First-principles data

Task: estimate the r2SCAN+rVV10 result for Fm-3m AgCl(100) on C2221 BaNb2O6(021).
Answer: interfacial work of separation 0.629 J/m2, minimum distance across the interface d_min 2.24 Å and interfacial dipole 0.614 eV

Q: What does r2SCAN+rVV10 give for C2/m TaTe2(20-1) on I4/mcm Cr5B3(112)?
A: The interfacial work of separation is 2.25 J/m2, the minimum distance across the interface d_min is 2.50 Å and the ΔΦ (TaTe2 relative to Cr5B3) is 1.04 eV.

Q: What does r2SCAN+rVV10 give for an IrSi(101)/CuAl(11-2) stack?
A: The interfacial work of separation is 2.84 J/m2, the minimum distance across the interface d_min is 2.30 Å and the ΔΦ (IrSi relative to CuAl) is 0.805 eV.

Q: What does r2SCAN+rVV10 give for a Fe(110)/rock salt-type ZrN(110) stack?
A: The interfacial work of separation is 3.84 J/m2, the Wad (capped at 2γ_metal) is 3.84 J/m2, the Young's contact angle is 69 degrees and the vertical distance across the interface is 2.13 Å.